According to r²SCAN+U, CrCu₂O₄ [Fd3̄m] has a magnetic moment on the copper atom of 0.58 μ_B, a magnetic moment on the chromium atom of -1.50 μ_B and a magnetic moment on the oxygen atom of 0.19 μ_B.
At the r2SCAN level, Pt₁₂Co₅Fe [Cmmm] shows a magnetic moment on the iron atom of 3.43 μ_B.
At the r2SCAN level, Ga₃Pd₁₂Mo [P4/mmm] shows a magnetic moment on the molybdenum atom of 0.49 μ_B.
At the r2SCAN level, Co₈Nb₃Zr [P3m1] shows a magnetic moment on the zirconium atom of -0.31 μ_B.
According to r²SCAN+U, Li4CrSiO6 [C2] has a magnetic moment on the chromium atom of 1.68 μ_B.
At the r2SCAN level, NiFeMn₂N [P4/mmm] shows a magnetic moment on the manganese atom of 3.13 μ_B, a magnetic moment on the iron atom of 2.71 μ_B and a magnetic moment on the nickel atom of 0.80 μ_B.
At the r²SCAN+U level, InMnLiF₆ [P4₂nm] shows a magnetic moment on the manganese atom of 4.25 μ_B.
According to r²SCAN+U, NpCa₆O₈ [Fm3̄m] has a magnetic moment on the neptunium atom of 2.58 μ_B.